First-principles data

Crystal	Symmetry	System	Functional	Remark	Electron effective mass [mₑ]
C6H18Cl2N6Pt	P21/c	-	r²SCAN+rVV10	-	14.00
MgAlAsO	Pca21	-	DFT-PBEsol	-	0.18
C12H14N2O2	P-1	-	r²SCAN+rVV10	-	13.00
C10H22MnN4O16P4	P-1	under 7.5 GPa pressure	vdW-DF-C09	doubtful	8.36
CdCr2SeS3	Imm2	-	DFT-r2SCAN	-	0.38
Ba2ZnO3	C2/c	-	DFT-r2SCAN	-	0.42
Na5PuO6	C2/m	-	DFT-r2SCAN	-	11.00
Li2MgHfSe4	P2/m	-	DFT-r2SCAN	-	0.49